Simulation summary

According to r2SCAN with HSE06 band edges, an indium-on-copper antisite in CuInZrSe₃ (copper indium zirconium selenide) (space group Cmcm, #63) (at the defect's most favorable μ limit) (remark: further charges may be stable) has a defect formation energy E^f for a mid-gap Fermi level of 0.81 eV.